crystal & space group & case & method & remark & result \\
\hline
Mg$_2$Hg$_3$Te$_5$ & I$\bar{4}$m2 & (001)-plane biaxial strain: +0.8% & r²SCAN & - & directionally averaged hole effective mass (harmonic mean) 0.179 m_e; strain energy 0.522 meV/atom; average in-plane normal stress (+ tensile, − compressive) 0.301 GPa \\
KAgGe$_2$H$_6$ & Pm & - & LDA & doubtful: it relaxed to a cell whose proportions differ from the given one's by over 8% & directionally averaged hole effective mass (harmonic mean) 0.523 m_e \\
CsMg$_3$CdSb$_3$ & Pmm2 & - & PBEsol & - & directionally averaged hole effective mass (harmonic mean) 0.503 m_e; G$_{VRH}$ 14.90 GPa; aggregate Young's modulus Y (VRH) 37.03 GPa; VRH Poisson's ratio 0.243; longitudinal wave velocity of the polycrystalline aggregate 3.107 km/s \\
KAgTlAlS$_4$ & I$\bar{4}$ & - & WC & - & directionally averaged hole effective mass (harmonic mean) 1.254 m_e \\
TiSi$_2$O$_6$ & C2 & +1.2% uniaxial strain parallel to [010] & PBEsol & - & directionally averaged hole effective mass (harmonic mean) 2.706 m_e; strain energy 0.305 meV/atom; uniaxial stress (+ tensile, − compressive) 0.586 GPa \\
Sr$_4$Ag$_4$TeS$_3$Br$_4$ & I4mm & - & r²SCAN & - & directionally averaged hole effective mass (harmonic mean) 0.782 m_e \\
CdI$_2$ & - & nanosheet & r²SCAN & doubtful & directionally averaged hole effective mass (harmonic mean) 0.732 m_e \\